{"formula": "orthorhombic potassium palladium hydride (KPdH)", "sg": "Cmcm", "xc": "HSE06 hybrid DFT", "theoretical band gap [eV]": 1.8}
{"formula": "NbVMoRu", "sg": "F-43m", "xc": "r2SCAN meta-GGA", "states at the Fermi level [per eV per atom]": 0.38}
{"formula": "orthorhombic bismuth indium selenide (BiInSe3)", "sg": "Pnma", "xc": "r2SCAN meta-GGA", "formation energy [eV/atom]": -0.6}
{"formula": "tetragonal cadmium beryllium telluride (CdBe4Te5)", "sg": "I-4m2", "xc": "r2SCAN+rVV10", "distance to the next valence band [eV]": 0.00}